With r2SCAN, we obtain for strontium metasilicate [R-3m] a unit-cell volume (hexagonal axes) of 482.3 Å³ and a number of formula units Z of 9. With r2SCAN, we obtain for Ag2InSbSe4 [Cccm] a cell volume (32 atoms) of 740.5 Å³. Calculations on hexagonal sodium phosphide with LDA yield a cell volume of 173.6 Å³, a number of formula units Z of 2 and a volume per atom of 21.70 Å³. With Hartree-Fock, we obtain for ordered MgSe0.4Te0.6 [R3m] a volume of the unit cell (hexagonal axes, 30 atoms) of 967.5 Å³ and a volume per atom of 32.25 Å³. Calculations on MnNi9Si2 [P4/mmm] with r2SCAN yield a cell volume of 128.0 Å³ and a number of formula units Z of 1. With PBEsol+D3(BJ), we obtain for Al3NP2 [Imm2] a volume of the conventional unit cell of 195.2 Å³ and a number of formula units Z of 2. With r2SCAN, we obtain for Mg4PtCu3 [P4/mmm] a conventional cell volume of 122.2 Å³, a number of formula units Z of 1 and a volume per atom of 15.27 Å³. Calculations on cobalt digermanide [I4/mcm] with r2SCAN yield a unit cell volume of 164.0 Å³ and a number of formula units Z of 4. Calculations on Mg2La3Zn [Cmmm] with PBEsol yield a unit-cell volume (Z = 2) of 337.1 Å³ and a volume per atom of 28.09 Å³. Calculations on Ba2Ni3 [P-3m1] with r²SCAN+rVV10 yield a cell volume (Z = 1) of 136.0 Å³. With PET-MAD-S 1.6 (machine-learned potential), we obtain for Ba2MgF6 [I4/mmm] a unit cell volume of 265.3 Å³ and a number of formula units Z of 2. With r2SCAN, we obtain for V8Co [I4/mmm] a conventional cell volume of 229.9 Å³, a number of atoms in the cell of 18 and a volume per atom of 12.77 Å³. With PET-OMAD-S (machine-learned potential), we obtain for RuCu3 [P4/mmm] a volume of the unit cell (4 atoms) of 47.90 Å³ and a volume per atom of 11.97 Å³. With PBEsol, we obtain for Na2AgI3 [C2/m] a cell volume V (Z = 2) of 366.0 Å³ and a volume per atom of 30.50 Å³. With SCAN, we obtain for Hf3TaC4 [P4/mmm] a cell volume of 95.20 Å³, a number of atoms in the cell of 8 and a volume per atom of 11.90 Å³. Calculations on TaFeBi [F-43m] with r2SCAN yield a cell volume V of 220.4 Å³ and a number of formula units Z of 4.